Calculated properties

Li3Pu2Cl8 (P-1, #2) / r2SCAN meta-GGA / saturation magnetisation μ_0M_s: 0.41 T
a-(ZrO2)0.712(Al2O3)0.227(TiO2)0.061 / r2SCAN+rVV10 (remark: a learned potential made the glass) / mass per unit volume: 4.70 g/cm³
MnNi2Al3 (P4/mmm, #123), (110) facet, 5.9 Å thick / r2SCAN meta-GGA / mean density of states in a window of roughly ±0.2 eV centred on E_F: 0.551 states/eV per atom / spin polarization P close to the Fermi level: -28.24 % / largest single-site spin moment (m_max): 3.562 μB
Cu2SiO3 (Cmc21) / r2SCAN meta-GGA / first-order pressure coefficient of the electronic gap: -1.8 meV/GPa / calculated volume deformation potential of the band gap a_V: 0.10 eV / modulus of hydrostatic compression: 53.3 GPa
rubidium ozonide (P21, #4) / HSE06 hybrid DFT / calculated band-gap energy: 3.22 eV
YTa3N6 (Cmcm, #63) / r2SCAN meta-GGA / theoretical density: 9.69 g/cm³ / signed distance to the hull of all other phases (positive above): 36 meV per atom / E_coh: 7.07 eV/atom
Cu2Bi2O2SSe (P4mm) / rVV10 / minimum optical phonon frequency ω_min at the Γ point (imaginary modes negative): 42.43 cm-1
NpSn3 (Pm-3m, #221) / r2SCAN meta-GGA / energy of the lowest plasmon mode: 14.11 eV / plasmonic figure of merit −ε′/ε″ at 633 nm: 0.57 / solar absorptance of an opaque sample: 28 % / visible light transmittance of a 10 nm film: 17 % / average interband ε₂ between 800 and 2500 nm: 58
C40 TaSi2 (P6222), (11-21) surface / r2SCAN+rVV10 / surface energy per unit area: 2.37 J/m²
Rb2GdYTe4 (P-3m1, #164) / r2SCAN+rVV10 / electron band mass: 0.62 m_0
Cs2Al2As2O7 (Imm2) / r2SCAN meta-GGA / modulus of the arsenic nuclear quadrupole coupling e²Qq/h: 185 MHz / highest As NQR frequency: 92.8 MHz
Nb10Pb7 (P-31m, #162) / rev-vdW-DF2 / mean density of states in a window of roughly ±0.4 eV centred on E_F: 0.664 states/eV per atom